{"compound": "AuZrMg2", "space_group": "I4/mmm", "method": "DFT-r2SCAN", "unit cell volume [Å³]": 319.6, "number of atoms in the cell": 16}
{"compound": "AuCu3-type lanthanum tristannide", "method": "DFT-r2SCAN", "unit cell volume [Å³]": 110.6, "number of formula units Z": 1}
{"compound": "tristrontium dibismuthide (Sr3Bi2)", "space_group": "I-42d", "method": "r2SCAN+rVV10", "unit cell volume [Å³]": 3153, "number of atoms in the cell": 80, "volume per atom [Å³]": 39.41}
{"compound": "sodium disulfide (NaS)", "space_group": "Immm", "method": "PET-OMat-S+D3(BJ) (machine-learned potential)", "unit cell volume (8 atoms) [Å³]": 179.4}
{"compound": "AuCs5Se2", "space_group": "P4/nmm", "method": "DFT-r2SCAN", "unit cell volume [Å³]": 760.5, "number of formula units Z": 2}
{"compound": "delafossite silver indium oxide", "space_group": "R-3m", "method": "DFT-r2SCAN", "unit cell volume (hexagonal axes) [Å³]": 177.0, "number of formula units Z": 3}
{"compound": "EuS3", "space_group": "P-421m", "method": "r2SCAN+D3", "unit cell volume [Å³]": 168.2, "number of atoms in the cell": 8, "volume per atom [Å³]": 21.03}
{"compound": "SnZrHf2O8", "space_group": "I-42m", "method": "DFT-PBE", "unit cell volume [Å³]": 276.2, "number of formula units Z": 2}
{"compound": "ReCs2I5Br", "space_group": "I4mm", "method": "r2SCAN+rVV10", "unit cell volume (18 atoms) [Å³]": 721.3}
{"compound": "ScBP2", "space_group": "P-3m1", "method": "DFT-r2SCAN", "unit cell volume [Å³]": 121.0, "number of atoms in the cell": 8}
{"compound": "Ga3AlN4", "space_group": "Pmm2", "method": "BEEF-vdW", "unit cell volume [Å³]": 92.56, "number of atoms in the cell": 8}
{"compound": "NiN6H12O4", "space_group": "C2/m", "method": "r2SCAN+U+rVV10", "unit cell volume (Z = 2) [Å³]": 368.9}